trigonal Ag₂Hf(PO₄)₂ [#147]
functional: DFT-r2SCAN
m_e* (DOS): 0.61 mₑ
effective density of states in the conduction band at 300 K: 1.2e+19 per cm³
gap to the next-higher conduction band: 1.55 eV
hole effective mass m_h*: 4.8 mₑ
valence-band density-of-states effective mass: 16 mₑ
N_V (300 K): 1.6e+21 per cm³

Ta2VO6 [C2/m]
functional: r2SCAN+U
m_e* (DOS): 2.0 mₑ
effective density of states in the conduction band at 300 K: 7.1e+19 per cm³
energy separation to the next conduction band of the same spin: 0.13 eV
hole effective mass m_h*: 22 mₑ
valence-band density-of-states effective mass: 24 mₑ
N_V (300 K): 3e+21 per cm³